DFT results

r2SCAN+U gives In2TiF6 in P-3m1 an energy above hull of 41 meV/atom and a density of 4.48 g/cm³.
r2SCAN meta-GGA gives the (2 1 1) face of L21 ScPd2In a surface energy of 1.43 J/m².
r2SCAN meta-GGA predicts that Ni14RhGe in Amm2 has a site moments (Rh) of 0.44 μB.
MACE-MPA-0 (machine-learned potential) gives Sr3Ti2ZrO9 in P-3m1 a lowest optical phonon at the zone centre (negative if imaginary) of -81.27 cm⁻¹.
r2SCAN meta-GGA gives VIrSi in P-6m2 a plasma frequency of 4.20 eV, a rms Fermi velocity of 3.79 ×10⁵ m/s, a resistivity times mean free path of 11.9 ×10⁻¹⁶ Ω m², a lowest plasma frequency of 3.22 eV, a highest plasma frequency of 4.61 eV and a resistivity times mean free path along best axis of 10.4 ×10⁻¹⁶ Ω m².
HSE06 + SOC predicts that Hg0.3125Zn0.1875Mg0.5S0.4375Se0.3125Te0.25/InP on InP(110) has a hole barrier from the first layer into the second of -0.332 eV, a calculated first layer's gap of 1.727 eV and a calculated second layer's gap of 1.384 eV.
r2SCAN meta-GGA predicts that BaCa5Zn4 in P4/mmm has a mean Bader charge (Ca) of 1.18 e and a mean Bader charge (Zn) of -1.45 e.
r2SCAN meta-GGA gives orthorhombic Li3AlF6 (T = 300 K) a lattice thermal conductivity (a) of 2.0 W/(m K), a lattice thermal conductivity (b) of 2.6 W/(m K) and a lattice thermal conductivity (c) of 3.0 W/(m K).
r2SCAN with HSE06 band edges gives Ba on Rb's site in Rb2NaAl6F21 in C2 (in the growth that favours it most) (remark: further charges may be stable; By its imaginary polar vibration the perfect crystal would distort at 0 K, and these numbers are for the undistorted form) a formation energy with Fermi level in mid gap of -1.59 eV.
r2SCAN meta-GGA gives Zr2Rh5ZnB2 in P4/mbm an interband ε2 (3 eV) of 18 and an interband ε2 (5 eV) of 12.
r2SCAN meta-GGA predicts that Gd2CuZnAs2O2 in P-4m2 has a nearest neighbours (Gd–O) of 2.27 Å, a nearest neighbours (Cu–As) of 2.50 Å and a nearest neighbours (Zn–As) of 2.50 Å.
r2SCAN+rVV10 predicts that hexagonal barium nickelate (10-10)/titanium dioxide (101) (P42/mnm) has a work of separation of 0.625 J/m², a shortest distance across of 2.35 Å and an interface dipole of -2.37 eV.
r2SCAN meta-GGA gives LiBiCu2F8 in I422 a magnetic moment of 0.00 μB per atom.
r2SCAN with HSE06 band edges gives a missing In atom in Sr2InTaO6 in C2/m (remark: further charges may be stable) a zero phonon line (electron capture at charge +1) of 4.05 eV and a relaxation energy (electron capture at charge +1) of 3.59 eV.
HSE06 + SOC predicts that n-type conduction in C3H5LiO2 in P21/c has a highest power factor over relaxation time (300 K) of 5.6 ×10¹⁰ W/(m K² s), a highest power factor over relaxation time (600 K) of 9.2 ×10¹⁰ W/(m K² s) and a highest power factor over relaxation time (900 K) of 12 ×10¹⁰ W/(m K² s).
r2SCAN meta-GGA predicts that Nb12InGa3 in Pmmm has an absorption of a small sphere in water (400 to 700 nm) of 11 μm²/μm³ and an absorption of a small sphere in water (700 to 1350 nm) of 4.7 μm²/μm³.